{"compound": "LiUPuS4", "space_group": "Imma", "method": "r²SCAN+rVV10", "magnetisation μ0M [T]": 0.13}
{"compound": "Zn3Fe5", "space_group": "Cmmm, #65", "method": "r²SCAN", "reflectance at a wavelength of 450 nm [%]": 53, "reflectance at a wavelength of 550 nm [%]": 61, "reflectance at a wavelength of 633 nm [%]": 64, "reflectance at a wavelength of 650 nm [%]": 64}
{"compound": "CrSc2SbO8", "space_group": "Cmmm, #65", "method": "HSE", "size of the largest magnetic moment inside any chromium atomic sphere [Bohr magnetons]": 1.04, "size of the largest magnetic moment inside any oxygen atomic sphere [Bohr magnetons]": 0.12}
{"compound": "NiScON", "space_group": "P4/mmm", "system": "at 300 K", "method": "r²SCAN", "phonon thermal conductivity along the a axis [W m-1 K-1]": 23, "κL,b [W m-1 K-1]": 23, "c-axis lattice thermal conductivity [W m-1 K-1]": 22}